Calculations on SnMo5O8 (space group P2_1/c) with r²SCAN+U yield a conventional cell volume (56 atoms) of 734.7 Å³ and a volume per atom of 13.12 Å³.
With BEEF-vdW, we obtain for Pb2BiNbO6 (space group P4/mmm) a volume of the unit cell of 158.3 Å³, a number of atoms in the cell of 10 and a volume per atom of 15.83 Å³.
With r²SCAN+U, we obtain for Ti8Nb3SbO26 (space group P2/m) a volume of the conventional unit cell of 973.6 Å³ and a number of formula units Z of 2.
Calculations on Ga2Se2Te (space group R3m) with rVV10 yield a unit cell volume (hexagonal axes, Z = 3) of 371.8 Å³ and a volume per atom of 24.79 Å³.
Calculations on GaAl2BAs4 (space group Pm) with HSE06 hybrid DFT yield a conventional cell volume of 162.9 Å³ and a number of formula units Z of 1.
With r2SCAN meta-GGA, we obtain for NbCrN (space group P4/nmm) a cell volume (Z = 2) of 66.62 Å³.
Calculations on CsAuF4 (space group P4/mmm) with DFT (PBEsol) yield a cell volume (6 atoms) of 119.0 Å³.
Calculations on NbSCl3 (space group C2/c) with PBE+D3 yield a unit cell volume (Z = 8) of 975.2 Å³ and a volume per atom of 24.38 Å³.